Simulation summary

When TiV3O9 (space group No. 12) is calculated with r²SCAN+U, the shear modulus G is 53.3 GPa and the Young's modulus is 142 GPa.
We ran r2SCAN meta-GGA on the (110) facet of Co2Be (space group No. 139) and found that its WF is 4.75 eV.
We ran r²SCAN+D3(BJ) on SnZnSe2 (space group No. 160) (at a pressure of 1 GPa) and found that its lattice constant a is 3.941 Å, its c lattice constant is 23.40 Å, its mass density is 5.412 g/cm³, its avg. NN distance rNN is 2.535 Å, its shortest Zn–neighbor distance in the first coordination shell is 2.369 Å and its longest Zn–neighbour distance in the first coordination sphere is 2.369 Å.
We ran r²SCAN+rVV10 on GaIrS3 (space group No. 11) (at a temperature of 600 K) and found that its wavenumber below which modes carry 50% of the heat in a polycrystal with 100 nm grains is 70 cm^-1 and its wavenumber below which modes carry 90% of the heat in a polycrystal with 100 nm grains is 135 cm^-1.
When Zr5FeRh2 (space group No. 55) is calculated with r2SCAN meta-GGA, the electric field gradient Vzz at Fe is 13.8 ×10²¹ V/m², the electric field gradient asymmetry η at the iron nucleus is 0.43, the electric field gradient Vzz at Rh is 3.72 ×10²¹ V/m² and the electric field gradient asymmetry η at the rhodium nucleus is 0.02.
We ran r2SCAN meta-GGA on YMgGaS4 (space group Imma) and found that its maximum phonon frequency is 394 cm^-1, its highest long-wavelength LO phonon frequency ωLO is 394 cm^-1, its average phonon frequency is 211 cm^-1, its Debye temperature θD from the average phonon frequency is 405 K, its largest phonon band gap is 0 cm^-1 and its E_ZPE is 39.3 meV per atom.
We ran r²SCAN+rVV10 on C4H2ClN3O2 (space group No. 33) and found that its electron effective mass along the c axis is 2.6 m₀ and its conduction-band effective mass along a is 3.2 m₀.
We ran r²SCAN with spin–orbit coupling on free carriers (electrons) in Al2SbAs (space group No. 115) and found that its maximum PF/τ at 300 K with a Seebeck coefficient of at least 100 μV/K in magnitude is 1.8 ×10¹⁰ W/(m K² s) and its maximum PF/τ at 600 K with a Seebeck coefficient of at least 100 μV/K in magnitude is 10 ×10¹⁰ W/(m K² s).
When Tl3OCl (space group P63/mmc) is calculated with r²SCAN+rVV10, the effective mass of electrons is 0.32 m₀.
We ran MACE-MPA-0 (machine-learned potential) on CaYSeS (space group P4/mmm) (1 + 1 superlattice) and found that its isotropic shear modulus μ (Hill approximation) is 43.67 GPa, its Young's modulus (Voigt–Reuss–Hill average) is 107.6 GPa, its C11 is 121.5 GPa, its C12 is 59.48 GPa, its C13 is 21.67 GPa and its C33 is 154.7 GPa.
We ran r2SCAN meta-GGA on Sc8Ru2Pd (space group Imm2) and found that its interband contribution to ε2 at 3 eV is 16 and its interband contribution to ε2 at 5 eV is 7.6.
When C2H8Cl2MnN4O2 (space group Iba2) is calculated with r²SCAN+rVV10, the molecular-field ordering temperature is 22 K, the θCW is -29 K, the spin-wave bandwidth is 2.0 meV and the fastest spin-wave speed is 1.0 km s⁻¹.